First-principles data

Task: estimate the DFT (r2SCAN) result for monoclinic YAu3P2 in C2/m, No. 12.
Answer: calculated band gap 0.0 eV

Task: estimate the G0W0+BSE result for tetragonal Cs2SbOF5 in I4mm, No. 107.
Answer: exciton binding energy (lowest direct state) 3.035 eV, energy of the lowest optically active exciton 4.205 eV and n_BSE(589 nm) 1.463

Task: estimate the hybrid DFT (HSE06) result for interstitial Ga in zinc-blende GaP in F-43m (remark: further charges may be stable).
Answer: (2+/+) thermodynamic transition level above the valence band edge 0.70 eV, (2+/+) thermodynamic transition level below the conduction band edge 1.56 eV, (+/0) thermodynamic transition level above the valence band edge 2.23 eV and (+/0) thermodynamic transition level below the conduction band edge 0.03 eV

Q: What does DFT (r2SCAN) give for orthorhombic Ba6Au5Ge in Cmmm, No. 65?
A: The first-neighbor distance r(Ba–Ge) is 3.43 angstrom and the first-neighbor distance r(Ba–Au) is 3.45 angstrom.

Task: estimate the r2SCAN+rVV10 result for monoclinic Ba4SbP in C2/c, No. 15.
Answer: atomic volume 41 Å³/atom

Q: What does rigid-ion Morse (force field) give for cubic MgZn3O4 in P-43m, No. 215 (pressurized to 4 GPa)?
A: The atomic volume is 11 Å³/atom.

Task: estimate the DFT-PBEsol result for hexagonal Y3IrNi2Al3 in P-62m, No. 189.
Answer: atomic volume 18 Å³/atom

Q: What does r2SCAN+rVV10 give for trigonal RbDyGeBr6 in P312, No. 149?
A: The basal-plane hole effective mass is 7.3 mₑ and the effective mass of holes in the c direction is 9.5 mₑ.